First-principles data

According to HSE06 + spin-orbit coupling, InGeSe [R-3m, No. 166] has an undoped electrical conductivity over relaxation time along the a axis at 600 K of 0.0020 ×10¹⁸ per Ω m s, an undoped electrical conductivity over relaxation time along the a axis at 900 K of 0.037 ×10¹⁸ per Ω m s, an undoped electrical conductivity over relaxation time along the c axis at 600 K of 0.0036 ×10¹⁸ per Ω m s and an undoped electrical conductivity over relaxation time along the c axis at 900 K of 0.061 ×10¹⁸ per Ω m s.
At the r²SCAN + spin-orbit coupling level, SrTe2 [I4/mcm, No. 140] (remark: The undoped crystal's own electrons and holes change the coefficient by 10 μV/K or more up to 10¹⁸ per cm³ at 600 K and up to 10¹⁹ at 900 K, and the second set's often at heavier doping and lower temperature too. Those values, of which some even have their sign reversed, hang on the gap, and on giving electrons and holes the same relaxation time. r2SCAN usually makes a gap too narrow. HSE06 gives these bands a gap of 0.84 eV) shows an intrinsic electrical conductivity divided by the relaxation time at 300 K of 0.00025 ×10¹⁸ per Ω m s, an intrinsic electrical conductivity divided by the relaxation time at 600 K of 0.089 ×10¹⁸ per Ω m s and an intrinsic electrical conductivity divided by the relaxation time at 900 K of 0.80 ×10¹⁸ per Ω m s.